{"formula": "Rb3BiSb2O6", "sg": "P-3m1", "xc": "r2SCAN shifted to the HSE06 gap", "RI at 589 nm (polarization ⊥ c)": 2.26, "RI at 589 nm (along c)": 2.08}
{"formula": "AgPd2Se4", "sg": "Fd-3m", "xc": "r2SCAN", "electric field gradient (EFG) Vzz at silver nuclei [×10²¹ V/m²]": 0.00, "electric field gradient (EFG) Vzz at selenium nuclei [×10²¹ V/m²]": -2.20, "asymmetry parameter η of the Se EFG tensor": 0.00}